Computed values

1. zincblende cadmium sulphide: GGA-PBEsol cell volume (8 atoms) 198.6 Å³
2. TiPd₃Si₈ in Pm-3m: AM05 cell volume 193.7 Å³, number of formula units Z 1
3. Cs₃Li₃As₂ in P-62m: r²SCAN cell volume 333.3 Å³, number of atoms in the cell 8, volume per atom 41.66 Å³
4. VMoS₃Se in P3m1: PBE+D3(BJ) cell volume (Z = 1) 105.4 Å³
5. LaCoGe in P4/nmm: PET-OMat-S (machine-learned potential) (remark: doubtful: it relaxed to a cell whose proportions differ from the given one's by over 8%) cell volume (6 atoms) 126.2 Å³
6. Ba₃Au in P6₃/mcm: GGA-PBEsol cell volume 390.0 Å³, number of formula units Z 2, volume per atom 48.75 Å³
7. La2FeAlO6 in R-3: SevenNet-l3i5 (machine-learned potential) cell volume (hexagonal axes) 352.9 Å³, number of atoms in the cell 30, volume per atom 11.76 Å³
8. Ta3Os in P4/nmm: r²SCAN cell volume 135.2 Å³, number of formula units Z 2